crystal  space group  system  method  result
RbZnNpS₃  Cmcm  Mössbauer hyperfine parameters of 237Np  r2SCAN+rVV10  isomer shift against NpAl2 (Np) 23 mm/s
TlNpO₄  C2/c  Mössbauer hyperfine parameters of 237Np  r²SCAN  isomer shift against NpAl2 (Np) -76 mm/s; quadrupole coupling (Np) 144.09 mm/s; field gradient Vzz (Np) 73.6 ×10²¹ V/m²; field gradient's asymmetry (Np) 0.47